Computed values

r2SCAN gives the Y-Mg-Pt-Cu compound Y3Mg3PtCu2 (space group #189) a density of states at the Fermi level with spin-orbit coupling of 0.95 per eV per atom and a cohesive energy Ec including the spin-orbit interaction of 3.81 eV atom⁻¹.
r2SCAN+rVV10 gives Sn3Te2S2 (space group #12) a density of states at the Fermi level with spin-orbit coupling of 0.40 per eV per atom.
r2SCAN predicts that the Ti-Au-Ga compound Ti4Au2Ga5 (space group #10) has a density of states at the Fermi level with spin-orbit coupling of 0.43 per eV per atom.
r2SCAN gives ThGeS (space group #139) a density of states at the Fermi level with spin-orbit coupling of 0.22 per eV per atom.
r2SCAN predicts that the Ni-Pt-Ag compound Ni2Pt9Ag (space group #123) has a density of states at the Fermi level with spin-orbit coupling of 1.20 per eV per atom.
r2SCAN predicts that AgBiVO5 (silver bismuth vanadium oxide) (space group #15) has a density of states at the Fermi level with spin-orbit coupling of 0.06 per eV per atom.
r2SCAN+rVV10 gives the In-Bi compound In5Bi6 (space group #71) a density of states at the Fermi level with spin-orbit coupling of 0.44 per eV per atom.
r2SCAN gives the Ba-Au-Ga-Sn compound Ba2Au4GaSn3 (space group #115) a density of states at the Fermi level with spin-orbit coupling of 0.44 per eV per atom.
r2SCAN gives the Ti-Ir compound TiIr2 (space group #65) a density of states at the Fermi level with spin-orbit coupling of 0.58 per eV per atom and a cohesive energy Ec including the spin-orbit interaction of 6.66 eV atom⁻¹.
r2SCAN predicts that SrGaTeO6 (space group #163) has a density of states at the Fermi level with spin-orbit coupling of 0.86 per eV per atom.
r2SCAN predicts that the Ga-Sn compound Ga3Sn5 (space group #65) has a density of states at the Fermi level with spin-orbit coupling of 0.45 per eV per atom.
r2SCAN gives the Sr-Ni-Pt compound SrNiPt (space group #194) a density of states at the Fermi level with spin-orbit coupling of 0.30 per eV per atom.
r2SCAN+rVV10 gives Ra3Mg2As4 (radium magnesium arsenide) (space group #12) a density of states at the Fermi level with spin-orbit coupling of 0.04 per eV per atom.
r2SCAN gives Pd8SiSb2 (space group C2/m) a density of states at the Fermi level with spin-orbit coupling of 0.29 per eV per atom.
r2SCAN gives AgIrAsO6 (space group P-31c) a density of states at the Fermi level with spin-orbit coupling of 0.34 per eV per atom.
r2SCAN+rVV10 predicts that La6BiSe3S2 (space group #12) has a density of states at the Fermi level with spin-orbit coupling of 0.55 per eV per atom.